Calculated properties

Crystal; Case; Theory; Average phonon energy for hole capture in charge state -1 [meV]
w-aluminium nitride; Cl interstitial (Cl_{i}); r2SCAN with HSE06 band edges; 27